First-principles data

formula; space group; method; plasma frequency [eV]; √⟨v_F²⟩ [×10⁵ m/s]; ρ_0λ product [×10⁻¹⁶ Ω m²]; plasma frequency along the direction where it is lowest [eV]; largest intraband plasma frequency [eV]; resistivity × MFP along the best axis [×10⁻¹⁶ Ω m²]
CdBiSb; P1; r2SCAN+rVV10; 5.38; 8.80; 16.0; 4.78; 6.17; 13.0
Mg7Pd2In2; Immm; DFT (r2SCAN); 6.00; 10.1; 14.2; 5.55; 6.49; 12.2
Ce4PaS10; I4/m; DFT (r2SCAN); 0.37; 0.38; 145; 0.34; 0.43; 115
TiNb2Te4; C2/m; DFT (r2SCAN); 1.85; 2.68; 40.8; 1.33; 2.13; 32.5